Calculated properties

* monoclinic Mn(HSO$_4$)$_2$·H$_2$O (P2$_1$/c, #14): r²SCAN+U+rVV10 3d orbital population per Mn atom (occupied states) 5.1, centroid of the occupied Mn 3d PDOS (E$_{VBM}$ = 0) -1.76 eV, 1s orbital population per H atom (occupied states) 0.4, centroid of the occupied H 1s PDOS (E$_{VBM}$ = 0) -8.60 eV, 3p orbital population per S atom (occupied states) 1.3, centroid of the occupied S 3p PDOS (E$_{VBM}$ = 0) -7.45 eV